DFT (LDA) gives InSnTe3 in P-31m a conventional cell volume (10 atoms) of 328.3 Å³. DFT-r2SCAN predicts that LaCa4Se5 in #139 has a conventional cell volume of 533.8 Å³ and a number of formula units Z of 2. DFT-PBE predicts that B6N3As2P in P31m has a conventional cell volume (Z = 1) of 114.4 Å³ and a volume per atom of 9.529 Å³. DFT-r2SCAN predicts that AlInPSb in #160 has a conventional cell volume (hexagonal axes) of 328.4 Å³ and a number of formula units Z of 3. PBE+U gives cubic TlMnCl3 in Pm-3m a conventional cell volume (5 atoms) of 133.0 Å³. DFT-HSE06 predicts that β-Ga2O3 in C2/m has a conventional cell volume of 210.6 Å³ and a number of atoms in the cell of 20. PET-OMat-S (machine-learned potential) predicts that TiCdN2 in #141 has a conventional cell volume (Z = 4) of 187.4 Å³. DFT-r2SCAN predicts that Ca3Pt2In2 in Pbcm has a conventional cell volume of 691.6 Å³, a number of formula units Z of 4 and a volume per atom of 24.70 Å³.